Calculated properties

crystal; symmetry; theory; unit cell volume [Å³]; number of atoms in the cell; volume per atom [Å³]
SrHfN2; P4/nmm; DFT-HSE06; 133.3; 8; 16.66